Zn3Al13 (Amm2, No. 38) by DFT-r2SCAN => E_above_hull 27 meV per atom, E_coh per atom 3.17 eV per atom, Fermi-level density of states 0.32 per eV per atom, bare electronic specific heat coefficient γ 12.2 mJ/(mol K²), density 3.61 g cm⁻³